First-principles data

Within GGA-PBEsol, CeSeCl (P4/nmm, No. 129) is found to have a cell volume V of 139.3 Å³ and a number of atoms in the cell of 6.
Cr (Im-3m) was studied in BLYP (remark: doubtful), where its unit cell volume (2 atoms) equals 23.82 Å³.
Pb$_{4}$Te$_{3}$S (Pm-3m, No. 221) was studied in PET-OMat-S (machine-learned potential), where its conventional cell volume equals 268.6 Å³ and its number of formula units Z equals 1.
Within r²SCAN, Ta$_{5}$Ni$_{2}$Ge$_{3}$ (P2$_{1}$/m, No. 11) is found to have a cell volume V of 309.0 Å³ and a number of formula units Z of 2.
Ga3AlSb3As (Cm) was studied in HSE, where its unit cell volume equals 438.6 Å³ and its number of formula units Z equals 2.
Within r²SCAN, Hf$_{8}$Pt (I4/mmm, No. 139) is found to have a volume of the conventional unit cell (18 atoms) of 375.0 Å³.
Within r²SCAN, ZrNiZnSi$_{2}$ (I-4m2, No. 119) is found to have a volume of the conventional unit cell (Z = 2) of 143.3 Å³.
Within r²SCAN, Nb$_{2}$CN (Imm2, No. 44) is found to have a unit cell volume (8 atoms) of 89.41 Å³.
Re2N (P63/mmc) was studied in PET-OMat-S (machine-learned potential), where its unit cell volume equals 69.98 Å³, its number of atoms in the cell equals 6 and its volume per atom equals 11.66 Å³.
RuIr (P-6m2) was studied in PET-OMat-S (machine-learned potential), where its volume of the conventional unit cell equals 28.27 Å³, its number of formula units Z equals 1 and its volume per atom equals 14.14 Å³.
Within AM05, TaCoNi$_{2}$ (P4/mmm, No. 123) is found to have a volume of the conventional unit cell (Z = 1) of 46.82 Å³.
wurtzite MgTe (P6$_{3}$mc, No. 186) was studied in r2SCAN+D3(BJ), where its unit cell volume equals 132.8 Å³, its number of formula units Z equals 2 and its volume per atom equals 33.20 Å³.
Zr$_{4}$SnC$_{2}$Se (P-6m2, No. 187) was studied in r²SCAN, where its unit cell volume equals 138.6 Å³ and its number of formula units Z equals 1.
Ba$_{3}$GeN (Pm-3m, No. 221) was studied in r²SCAN, where its conventional cell volume equals 161.8 Å³ and its number of formula units Z equals 1.
HfV$_{6}$Sn$_{4}$ (R-3m, No. 166) was studied in r²SCAN, where its unit-cell volume (hexagonal axes, 33 atoms) equals 569.9 Å³ and its volume per atom equals 17.27 Å³.
HfTaAl$_{4}$ (F-43m, No. 216) was studied in r²SCAN, where its unit cell volume equals 390.7 Å³, its number of atoms in the cell equals 24 and its volume per atom equals 16.28 Å³.
MgCdZn2Si2O8 (C2) was studied in r²SCAN, where its unit cell volume equals 335.7 Å³, its number of formula units Z equals 2 and its volume per atom equals 11.99 Å³.
Within SevenNet-l3i5 (machine-learned potential), Y$_{2}$Sc$_{2}$GaN$_{5}$ (R3m, No. 160) is found to have a unit cell volume (hexagonal axes, 30 atoms) of 374.8 Å³.
hexagonal graphite (C) was studied in optB86b-vdW, where its conventional cell volume (4 atoms) equals 35.00 Å³ and its volume per atom equals 8.750 Å³.
Within r²SCAN, InAl$_{4}$P$_{3}$As$_{2}$ (Imm2, No. 44) is found to have a unit-cell volume of 448.3 Å³ and a number of atoms in the cell of 20.
Re$_{3}$Ga (Fm-3m, No. 225) was studied in r²SCAN, where its volume of the conventional unit cell equals 232.5 Å³ and its number of atoms in the cell equals 16.
LaPtSi (I4$_{1}$md, No. 109) was studied in MACE-MPA-0 (machine-learned potential), where its unit cell volume (12 atoms) equals 271.4 Å³.
Within SevenNet-l3i5 (machine-learned potential), Pb$_{3}$ZrHf$_{2}$O$_{9}$ (P4/mmm, No. 123) is found to have a conventional cell volume (Z = 1) of 218.1 Å³ and a volume per atom of 14.54 Å³.
YAl$_{2}$Ga$_{6}$ (P6/mmm, No. 191) was studied in r2SCAN-L, where its volume of the unit cell equals 166.3 Å³ and its number of formula units Z equals 1.
Within PET-OMAD-S (machine-learned potential), ZnAl$_{2}$CGe (P3m1, No. 156) (remark: doubtful: it relaxed to a cell whose proportions differ from the given one's by over 8%) is found to have a unit-cell volume (Z = 1) of 79.91 Å³.
Within GGA-PBEsol, TiRu3P2 (Pmc21) is found to have a unit cell volume of 157.9 Å³ and a number of formula units Z of 2.
Within r²SCAN, W$_{3}$Co$_{2}$Cu$_{3}$ (P-62m, No. 189) is found to have a unit cell volume of 106.2 Å³ and a number of formula units Z of 1.
Nb$_{2}$WMoS$_{8}$ (Pmm2, No. 25) was studied in r2SCAN+rVV10, where its unit cell volume equals 223.0 Å³, its number of atoms in the cell equals 12 and its volume per atom equals 18.58 Å³.
Li$_{2}$TaNbO$_{6}$ (R-3, No. 148) was studied in LDA, where its unit-cell volume (hexagonal axes) equals 308.6 Å³ and its number of formula units Z equals 3.
Within PET-OMAD-S+D3(BJ) (machine-learned potential), GeSi$_{2}$O$_{6}$ (C222, No. 21) is found to have a unit cell volume (18 atoms) of 261.3 Å³ and a volume per atom of 14.51 Å³.
Mg3ZnO4 (R-3m) was studied in GGA-PBEsol, where its unit cell volume (hexagonal axes) equals 231.7 Å³ and its number of atoms in the cell equals 24.
CaWF$_{6}$ (Fm-3m, No. 225) was studied in r²SCAN, where its unit cell volume equals 595.1 Å³, its number of atoms in the cell equals 32 and its volume per atom equals 18.60 Å³.